When PrMgIn (No. 189) is calculated with r²SCAN, the conventional cell volume (9 atoms) is 248.8 Å³. When antifluorite disodium selenide is calculated with WC, the conventional cell volume (12 atoms) is 316.0 Å³.